First-principles data

With r2SCAN, we obtain for YTaRu4Ge2 in P4/mmm a density of 11.09 g/cm³, an energy above competing phases of 92 meV/atom and a cohesive energy of 6.11 eV/atom. Calculations on hexagonal Ti(10-11) grown on orthorhombic PtGe(001) with r2SCAN+rVV10 yield a work of separation of 3.86 J/m², a shortest distance across of 2.50 Å and a contact potential of -0.870 eV. Calculations on MgAg$_{4}$Zn$_{2}$ in I4/mmm, No. 139 with r2SCAN yield a permittivity at 633 nm (ε1) of -25 and a permittivity at 633 nm (ε2) of 17. With r2SCAN, we obtain for TiFe$_{4}$Sn in F-43m, No. 216 a magnetisation of 1.14 T and a spin polarisation at Fermi level of 15 %. With r2SCAN+rVV10, we obtain for C7H6ClNS in P-1 an electron mass (normal to the ac plane) of 3.3 m_e, an electron mass (at 2° from the normal to the bc plane) of 7.7 m_e and an electron mass (along c) of 25 m_e. With G₀W₀@r2SCAN, we obtain for Na$_{2}$Lu$_{2}$B$_{2}$TeO$_{10}$ in P2$_{1}$/c, No. 14 a calculated band gap by G0W0 of 6.20 eV. With r2SCAN+rVV10, we obtain for SnHgCu2Te2S2 in C2 a bulk over shear modulus of 2.82, a longitudinal sound speed of 3.78 km/s, a transverse sound speed of 1.85 km/s, a mean sound speed of 2.08 km/s, a Debye temperature of 211 K and a minimum lattice thermal conductivity of 0.49 W/(m K). With HSE06, we obtain for AgBSe$_{2}$ in Cc, No. 9 a calculated least direct gap of 2.41 eV and a calculated band gap with spin-orbit coupling of 1.92 eV. Calculations on a Fe atom occupying a Pt lattice site ($\mathrm{Fe_{Pt}}$) in 1T-PtS$_{2}$ (1 in 9) with vdW-DF-cx (remark: doubtful: the moment doesn't fit the electron count, so bands are partly filled on this k-mesh) yield a net spin moment of the cell of 1.482 μB and a largest spin moment on one atom of 1.148 μB. With r2SCAN, we obtain for Ba$_{2}$NiSi$_{3}$ in P-62m, No. 189 a superconducting gap of 0.022 meV, a London penetration depth of 85 nm, a coherence length of 2800 nm, a Sommerfeld coefficient with phonon enhancement of 8.4 mJ/(K² mol of formula units), a states of both spins at Fermi level of 0.43 per eV per atom and a plasma energy of 2.7 eV. With PBEsol, we obtain for KNa$_{2}$Sb in Fm-3m, No. 225 (-1.6% biaxial strain in the (001) plane) a density of 3.080 g/cm³, a mean distance to the nearest neighbour of 3.309 Å, a shortest distance from Na to its first shell of neighbours of 3.309 Å, a longest distance from Na to its first shell of neighbours of 3.309 Å and a strain normal to the (001) plane of 1.450 %. Calculations on NpS$_{2}$Cl$_{2}$ in C2/m, No. 12 with HSE06 yield a calculated layer band gap of 2.21 eV. Calculations on ScTi$_{2}$AlC in P4/mmm, No. 123 with r2SCAN yield a quadrupole coupling size (Ti) of 78.0 MHz, a highest NQR line (Ti) of 16.7 MHz, a field gradient Vzz (Al) of 0.40 ×10²¹ V/m², a field gradient's asymmetry (Al) of 0.00, a quadrupole coupling size (Al) of 1.41 MHz and a highest NQR line (Al) of 0.424 MHz. Calculations on YMgScSe$_{4}$ in Imma, No. 74 with r2SCAN+rVV10 yield a field gradient Vzz (Sc) of -0.71 ×10²¹ V/m², a field gradient's asymmetry (Sc) of 0.84, a quadrupole coupling size (Sc) of 3.76 MHz and a highest NQR line (Sc) of 0.745 MHz. With r2SCAN+rVV10 with HSE06 band edges, we obtain for a film of tetragonal PbTiO$_{3}$(100) on rhombohedral YI$_{3}$(0001) a valence offset (film less substrate) of 0.99 eV and a conduction offset (film less substrate) of 0.47 eV. Calculations on GaO in P4$_{1}$2$_{1}$2, No. 92 with r2SCAN with HSE06 band edges yield a p type limit above valence band of 0.84 eV and a n type limit below conduction band of 0.84 eV. Calculations on Sr$_{2}$SCl$_{2}$ in P-3m1, No. 164 with HSE06+D3 yield a lowest optical phonon at the zone centre (negative if imaginary) of 70.71 cm⁻¹. With HSE06 with spin–orbit coupling, we obtain for orthorhombic Bi$_{2}$Se$_{3}$ in Pnma, No. 62 a undoped conductivity over relaxation time (600 K) of 0.00071 ×10¹⁸ per Ω m s and a undoped conductivity over relaxation time (900 K) of 0.027 ×10¹⁸ per Ω m s. With r2SCAN with spin–orbit coupling, we obtain for electrons in BiCuOS in P4/nmm, No. 129 (remark: The undoped crystal's own electrons and holes change the coefficient by 10 μV/K or more up to 10¹⁹ per cm³ at 600 K and up to 10¹⁹ at 900 K, and the second set's often at heavier doping and lower temperature too. Those values hang on the gap, and on giving electrons and holes the same relaxation time. r2SCAN usually makes a gap too narrow. HSE06 gives these bands a gap of 0.97 eV) a Seebeck coefficient at 600 K (doping 1e+18 per cm³) of -214 μV/K, a Seebeck coefficient at 600 K (doping 1e+19 per cm³) of -240 μV/K and a Seebeck coefficient at 600 K (doping 1e+20 per cm³) of -128 μV/K. Calculations on CaLa$_{3}$Ga$_{4}$ in P4/mmm, No. 123 with r2SCAN yield an absorption of a small sphere in water (400 to 700 nm) of 17 μm²/μm³ and an absorption of a small sphere in water (700 to 1350 nm) of 3.9 μm²/μm³. With HSE06+D3, we obtain for POI$_{3}$ in Pmn2$_{1}$, No. 31 (remark: doubtful: the cell may not be fully relaxed) a shortest distance from I to its first shell of neighbours of 2.412 Å and a longest distance from I to its first shell of neighbours of 2.912 Å. With r2SCAN, we obtain for YMgCu in Cmcm, No. 63 a mean Bader basin volume (Y) of 18.4 Å³, a mean Bader basin volume (Mg) of 10.6 Å³ and a mean Bader basin volume (Cu) of 34.7 Å³. With r2SCAN, we obtain for MgHfN$_{2}$ in R-3m, No. 166 (at 600 K) a frequency below which heat is carried in 100 nm grains (50%) of 132 cm-1 and a frequency below which heat is carried in 100 nm grains (90%) of 368 cm-1. Calculations on hexagonal BaCl$_{2}$ with r2SCAN+rVV10 and r2SCAN yield a largest shear thickness coupling k2 of 11.6 %, a largest clamped film e31f of 0.61 C/m² and a largest harvesting figure of 4.5 GPa.